Simulation summary

C14 TiCr₂; r²SCAN; cell volume 158.9 Å³; number of formula units Z 4; volume per atom 13.24 Å³
Na2TlAgF6 [R3]; r²SCAN; cell volume (hexagonal axes) 448.2 Å³; number of formula units Z 3